Computed values

trigonal sodium hexafluorostannate (Na2SnF6) (P-31m)
functional: PET-MAD-S 1.6 (machine-learned potential)
cell volume V: 120.4 Å³
number of formula units Z: 1
volume per atom: 13.38 Å³

hexagonal Ca4OF6 (P63mc)
functional: r2SCAN+rVV10
cell volume V (22 atoms): 300.5 Å³

monoclinic CdBr3 (C2)
functional: DFT (PBEsol)
cell volume V: 577.1 Å³
number of atoms in the cell: 16

Ti2GeWN6 (P21/c)
functional: r2SCAN meta-GGA
cell volume V (80 atoms): 977.6 Å³
volume per atom: 12.22 Å³

PdCoIn4 (P4/mmm)
functional: PET-OMat-S (machine-learned potential)
cell volume V: 127.4 Å³
number of formula units Z: 1

orthorhombic Mo2WTiSi4 (Pmm2)
functional: MACE-MPA-0 (machine-learned potential)
remark: doubtful: it relaxed to a cell whose proportions differ from the given one's by over 8%
cell volume V: 121.3 Å³
number of formula units Z: 1

tetragonal Zr4RhGa (I422)
functional: r2SCAN meta-GGA
cell volume V (12 atoms): 238.9 Å³
volume per atom: 19.91 Å³

monoclinic AuZnPd2In2 (Cm)
functional: DFT (PBEsol)
cell volume V (12 atoms): 201.4 Å³

orthorhombic Ir3Fe3Pt (Cmcm)
functional: DFT (PBEsol)
cell volume V (28 atoms): 363.8 Å³

orthorhombic SrMg4Pd (Pmma)
functional: revTPSS
cell volume V: 296.2 Å³
number of atoms in the cell: 12

trigonal Mg2Sb3(BF4)4F9 (P3)
functional: r2SCAN+rVV10
cell volume V (Z = 1): 425.7 Å³
volume per atom: 12.52 Å³

rhombohedral Ga4Al3N7 (R3m)
functional: r2SCAN meta-GGA
cell volume V (hexagonal axes, 42 atoms): 460.7 Å³

B2 barium selenide
functional: DFT (PBEsol)
cell volume V (Z = 1): 60.51 Å³

Ag6ZnGa (P4/mmm)
functional: DFT-LDA
cell volume V: 125.8 Å³
number of atoms in the cell: 8

trigonal Ho3SnSe2 (P-3m1)
functional: r2SCAN+rVV10
cell volume V (6 atoms): 150.8 Å³

Sr2MoWO8 (I-4m2)
functional: MACE-MPA-0 (machine-learned potential)
cell volume V (24 atoms): 423.0 Å³